According to DFT-r2SCAN, FeRh4Zn2Sn (P4/mmm, tetragonal) has a unit-cell volume of 112.6 Å³ and a number of formula units Z of 1.

According to DFT-r2SCAN, Ag4Zn2Si2S5O3 (P1, triclinic) has a unit-cell volume of 284.3 Å³, a number of formula units Z of 1 and a volume per atom of 17.77 Å³.